Computed values

* WInOI4 (C2/m): rev-vdW-DF2 volume 30 Å^3/atom